Calculated properties

Q: What does the Boltzmann equation for a metal (r2SCAN, scaled by Ziman's formula, with PBEsol's spin-orbit correction) give for HfZrC2 (P4/mmm)?
A: The ρph(77 K) from Ziman's formula (r2SCAN, with any SOC correction) is 1.04 μΩ-cm.